Simulation summary

Crystal, Symmetry, Theory, Volume of the unit cell [Å³], Number of atoms in the cell, Volume per atom [Å³]
Ba4Y2ScAlSe10, Cm, PET-OMat-S (machine-learned potential), 1098, 36, 30.50